{"compound": "Y2Sc2BiTe3", "space_group": "Cmmm", "method": "PBEsol", "density of states within about 0.2 eV of the Fermi level [states/eV per atom]": 0.575}
{"compound": "orthorhombic MgP2", "space_group": "Cmce, No. 64", "method": "r2SCAN", "electrons per atom (filled shells, P 3p)": 3.9, "band centre from the valence band top (filled shells, P 3p) [eV]": -3.47}
{"compound": "cubic Ca6GeO8", "space_group": "Fm-3m, No. 225", "system": "at T = 300 K", "method": "r2SCAN", "median free path (heat carriers) [nm]": 50, "median speed (heat carriers) [km/s]": 4.3, "median lifetime (heat carriers) [ps]": 11}
{"compound": "Li5CrCl8", "space_group": "Cmmm", "method": "r2SCAN+U", "highest phonon frequency [cm-1]": 397, "highest longitudinal phonon frequency at gamma [cm-1]": 393, "mean phonon frequency [cm-1]": 202, "Debye temperature of the mean phonon frequency [K]": 387, "widest phonon gap [cm-1]": 0, "zero point energy [meV/atom]": 37.5}
{"compound": "Cs2KYF6", "space_group": "Fm-3m", "system": "holes", "method": "r2SCAN + spin-orbit coupling", "remark": "The holes are so heavy that they may hop rather than move in bands, which the calculation assumes", "Seebeck coefficient at 600 K (doping 1e+18 per cm³) [μV/K]": 921, "Seebeck coefficient at 600 K (doping 1e+19 per cm³) [μV/K]": 723, "Seebeck coefficient at 600 K (doping 1e+20 per cm³) [μV/K]": 525, "Seebeck coefficient at 600 K (doping 1e+21 per cm³) [μV/K]": 326}
{"compound": "monoclinic TcSO6F", "space_group": "P21/c, No. 14", "method": "r2SCAN+rVV10", "volume [Å³/atom]": 13.1}
{"compound": "tetragonal MgLi2SiTe4", "space_group": "I-42m, No. 121", "method": "PBEsol", "volume [Å³/atom]": 29.6}
{"compound": "orthorhombic CuAu5In2", "space_group": "Pbam, No. 55", "method": "r2SCAN", "electrons per atom (filled shells, Cu 3d)": 9.8, "band centre from the Fermi level (filled shells, Cu 3d) [eV]": -2.55, "electrons per atom (filled shells, Au 5d)": 9.7, "band centre from the Fermi level (filled shells, Au 5d) [eV]": -4.90, "electrons per atom (filled shells, In 5s)": 1.3, "band centre from the Fermi level (filled shells, In 5s) [eV]": -6.34}
{"compound": "hexagonal TaAu2Al", "space_group": "P63/mmc, No. 194", "method": "r2SCAN+SOC", "computed band gap [eV]": 0.00}
{"compound": "triclinic SbOF3", "space_group": "P-1, No. 2", "system": "H_i", "method": "r2SCAN+rVV10 with HSE06 band edges", "transition level above valence band (+1/-1) [eV]": 3.71, "transition level below conduction band (+1/-1) [eV]": 1.18}
{"compound": "tetragonal Cs2PbCl2At2", "space_group": "I4/mmm, No. 139", "method": "r2SCAN", "formation energy [eV/atom]": -1.70}
{"compound": "trigonal RbKRuF6", "space_group": "P312, No. 149", "method": "r2SCAN", "nearest neighbours (Ru–F) [Å]": 1.93, "nearest neighbours (K–F) [Å]": 2.60, "nearest neighbours (Rb–F) [Å]": 2.84}
{"compound": "P63/mmc Ru(10-10) on C2/m MgMoO4(110)", "method": "r2SCAN+rVV10", "remark": "this method failed a lab check: work of separation", "work of separation [J/m²]": 1.28}
{"compound": "tetragonal KF4", "space_group": "P4/mbm, No. 127", "method": "r2SCAN", "hole mass (in the ab plane) [m_e]": 5.5, "hole mass (along c) [m_e]": 26}
{"compound": "BaSrPdSi", "space_group": "R3m", "method": "r2SCAN+rVV10", "nearest neighbours (Pd–Si) [Å]": 2.51, "nearest neighbours (Sr–Pd) [Å]": 3.20, "nearest neighbours (Ba–Si) [Å]": 3.32}
{"compound": "monoclinic In4AlSb3P2", "space_group": "Cm, No. 8", "method": "PBEsol", "lowest optical phonon at the zone centre (negative if imaginary) [cm⁻¹]": 37.21}
{"compound": "monoclinic BaCrTeO6", "space_group": "C2, No. 5", "method": "r2SCAN", "computed band gap [eV]": 0.93}
{"compound": "BN (boron nitride)", "system": "interstitial Fe diffusion, hexagonal, charge state 0, unpaired electrons: 2", "method": "CCSD(T) embedded in RPA+", "remark": "this method missed its lab check", "migration barrier (within the (0 0 1) plane) [eV]": 0.84}
{"compound": "tetragonal LaRhIrSnP", "space_group": "P4/nmm, No. 129", "method": "r2SCAN", "states at the Fermi level per eV per atom of its element (P 3p)": 0.24}
{"compound": "monoclinic Sc2Co2Sn2C", "space_group": "C2/m, No. 12", "method": "r2SCAN", "sizes of spin moments (with spin-orbit coupling, Co) [μB]": 0.75}
{"compound": "rhombohedral YSc2S2", "space_group": "R-3m, No. 166", "method": "r2SCAN", "unscreened plasma energy of free electrons [eV]": 2.64, "least unscreened plasma energy over polarisations [eV]": 2.55, "lowest plasmon [eV]": 17.90, "plasmonic quality −ε1/ε2 at 633 nm": 0.58, "sunlight absorbed by an opaque piece [%]": 45, "daylight through a 10 nm film [%]": 47}
{"compound": "orthorhombic Nb3Ru", "space_group": "Cmcm, No. 63", "method": "r2SCAN", "resistivity times mean free path along worst axis [×10⁻¹⁶ Ω m²]": 11.0}
{"compound": "orthorhombic CaOsO3", "space_group": "Pnma, No. 62", "method": "r2SCAN", "volume [Å³/atom]": 11.5}
{"compound": "rhombohedral CeAg3Cl8", "space_group": "R-3m, No. 166", "method": "r2SCAN+rVV10", "computed whole band gap of the insulating spin [eV]": 0.74}
{"compound": "tetragonal LaPdNiGe2(100)", "space_group": "P4/nmm, No. 129", "system": "8.4 Å slab", "method": "PBEsol", "density of states within about 0.2 eV of the Fermi level [states/eV per atom]": 0.491}
{"compound": "cubic TiMoTc2(221)", "space_group": "Fm-3m, No. 225", "method": "r2SCAN", "surface energy [J/m2]": 3.25}
{"compound": "rhombohedral AlGeSe", "space_group": "R-3m, No. 166", "method": "r2SCAN+rVV10", "energy above hull [meV/atom]": 12, "cohesive energy [eV/atom]": 4.08, "density [g/cm³]": 4.08}
{"compound": "orthorhombic Mg5Ni2Ga12", "space_group": "Cmmm, No. 65", "method": "r2SCAN", "electrons per atom (filled shells, Ni 3d)": 8.9, "band centre from the Fermi level (filled shells, Ni 3d) [eV]": -2.33, "electrons per atom (filled shells, Ga 4s)": 1.2, "band centre from the Fermi level (filled shells, Ga 4s) [eV]": -6.61, "electrons per atom (filled shells, Ga 4p)": 2.5, "band centre from the Fermi level (filled shells, Ga 4p) [eV]": -3.81}
{"compound": "Hf2Si on Si(111), with segregated Te", "method": "r2SCAN", "interface energy [J/m²]": 1.09}
{"compound": "triclinic CuH10As4O16", "space_group": "P-1, No. 2", "method": "HSE06", "sizes of the largest moments within atomic spheres (Cu) [μB]": 0.78}
{"compound": "Fr2CeAgI6", "space_group": "Fm-3m", "method": "r2SCAN+U", "magnetisation [T]": 0.025}
{"compound": "Cr2AuSe4", "space_group": "Fd-3m", "method": "LDA", "formation energy [eV/atom]": -0.28}